Calculated properties

Task: estimate the DFT (r2SCAN) result for Zr2FeIn [No. 123].
Answer: plasma frequency 3.30 eV, rms Fermi velocity 4.38 ×10⁵ m/s, resistivity times mean free path 21.1 ×10⁻¹⁶ Ω m², lowest plasma frequency 3.22 eV, highest plasma frequency 3.44 eV and resistivity times mean free path along best axis 19.4 ×10⁻¹⁶ Ω m²

Task: estimate the hybrid DFT (HSE06) result for the (001) surface of MnGeO3 [C2/c] (10.3 Å film) (remark: not the ground state).
Answer: net magnetic moment 1.0 μB per atom

Q: What does r²SCAN+U give for SrMn3O6 [Cc]?
A: The gap slope with pressure is -0.3 meV/GPa, the theoretical gap slope with log volume is 0.03 eV, the theoretical least direct gap slope with log volume is 0.35 eV, the log moment slope with log volume is 0.15 and the hydrostatic bulk modulus is 95.8 GPa.

Task: estimate the DFT (r2SCAN) result for Fe4Pt5Ni [P4/mmm] (at 1.5 GPa).
Answer: density of states within about 0.2 eV of the Fermi level 0.768 states/eV per atom, spin polarisation near the Fermi level -62.06 % and largest spin moment on one atom 3.248 μB

Task: estimate the DFT (r2SCAN) result for Cu2InAlSe2S2 [P1].
Answer: hole mass (at 20° from [101]) 0.46 m_e, hole mass (at 9° from b) 1.3 m_e and hole mass (at 14° from [1−1−1]) 4.2 m_e

Task: estimate the HSE06 + SOC result for n-type carriers in Hg2ZnS3 [No. 36].
Answer: Seebeck coefficient at 300 K (doping 1e+18 per cm³) -227 μV/K, Seebeck coefficient at 300 K (doping 1e+19 per cm³) -78 μV/K and Seebeck coefficient at 300 K (doping 1e+20 per cm³) -22 μV/K

Task: estimate the rVV10 result for a sheet of WSTe [Pm] (2 layers).
Answer: surface electron affinity 4.0 eV

Task: estimate the r²SCAN+rVV10 result for amorphous Si95Zn5 oxide (remark: a learned potential made the glass; this method failed its lab check; its conductivities tend to be low).
Answer: Allen-Feldman thermal conductivity (100 K) 0.453 W/(m K), Allen-Feldman thermal conductivity (150 K) 0.630 W/(m K), Allen-Feldman thermal conductivity (200 K) 0.754 W/(m K), Allen-Feldman thermal conductivity (250 K) 0.844 W/(m K), Allen-Feldman thermal conductivity (400 K) 1.01 W/(m K) and Allen-Feldman thermal conductivity (500 K) 1.06 W/(m K)

Task: estimate the DFT (r2SCAN) result for Mn5GaS8 [No. 216].
Answer: net magnetic moment 0.9 μB per atom

Q: What does r²SCAN+rVV10 give for Cs3GaTe4 [No. 44]?
A: The reflectance (450 nm) is 15 %, the reflectance (550 nm) is 17 %, the reflectance (633 nm) is 20 % and the reflectance (650 nm) is 22 %.

Task: estimate the r²SCAN+rVV10 result for RbTl2AuO2 [Pnnm].
Answer: field gradient Vzz (O) 8.17 ×10²¹ V/m², field gradient's asymmetry (O) 0.34, quadrupole coupling size (O) 5.06 MHz and highest NQR line (O) 1.49 MHz

Q: What does r²SCAN+rVV10 give for C17H15NO4 [No. 1]?
A: The bulk modulus is 13 GPa.

Q: What does DFT (r2SCAN) give for TiTaMnRh [No. 99]?
A: The quadrupole coupling size (Ta) is 218 MHz, the highest NQR line (Ta) is 46.7 MHz, the field gradient Vzz (Mn) is 1.58 ×10²¹ V/m², the field gradient's asymmetry (Mn) is 0.00, the quadrupole coupling size (Mn) is 12.6 MHz and the highest NQR line (Mn) is 3.77 MHz.

Q: What does GW (G0W0 from r²SCAN) give for Cs2Se3 [Cmc21]?
A: The theoretical least direct gap is 2.34 eV, the quasiparticle weight at valence top is 0.74, the quasiparticle weight at conduction bottom is 0.77, the theoretical band gap with spin-orbit coupling is 2.26 eV and the theoretical least direct gap with spin-orbit coupling is 2.32 eV.

Task: estimate the r²SCAN + SOC result for SrPbGeO4 [No. 19].
Answer: valence spin splitting 4 meV and conduction spin splitting 130 meV

Task: estimate the DFT (PBEsol) result for ZnSiPSb [No. 9].
Answer: lowest optical phonon at the zone centre (negative if imaginary) 68.19 cm⁻¹

Task: estimate the DD-RSH-CAM result for La on W's site in 2H-WSe2 [P63/mmc] (remark: further charges may be stable).
Answer: transition level above valence band (0/-1) 0.46 eV, transition level below conduction band (0/-1) 1.06 eV, transition level above valence band (-1/-2) 0.92 eV and transition level below conduction band (-1/-2) 0.59 eV

Q: What does DFT (r2SCAN) give for MgSnP2O7 [No. 2]?
A: The formation energy is -2.4 eV per atom.

Task: estimate the hybrid DFT (HSE06) result for KNa3Ta4Si8O28 [No. 1].
Answer: theoretical least direct gap 6.00 eV and theoretical band gap with spin-orbit coupling 5.91 eV

Q: What does DFT (r2SCAN) give for Ti3In on amorphous HfSiO4 (remark: a learned potential made the glass)?
A: The work function of the parted electrode is 3.834 eV and the unrelaxed work of separation is 1.332 J/m².

Task: estimate the DFT (r2SCAN) result for Ni3PtAl4 [No. 123].
Answer: mean Bader charge (Ni) -1.85 e, mean Bader charge (Pt) -2.10 e and mean Bader charge (Al) 1.91 e

Task: estimate the DFT (r2SCAN) result for PtAuSn2 [P-3m1].
Answer: permittivity at 633 nm (ε1) -15 and permittivity at 633 nm (ε2) 26

Task: estimate the DFT (r2SCAN) result for LaCuZnP2 [No. 156].
Answer: highest polar longitudinal frequency 339 cm-1

Task: estimate the r²SCAN+rVV10 result for Na3Ba2EuBiSb2 [Amm2].
Answer: sizes of spin moments (with spin-orbit coupling, Eu) 6.93 μB and net spin moment (with spin-orbit coupling) 6.98 μB per formula unit